RuZn2Ga (P63/mmc)
functional: r²SCAN+SOC
conventional cell volume (Z = 2): 121.3 Å³

B1 hafnium carbide
functional: GGA-PBEsol
conventional cell volume (Z = 4): 97.67 Å³
volume per atom: 12.21 Å³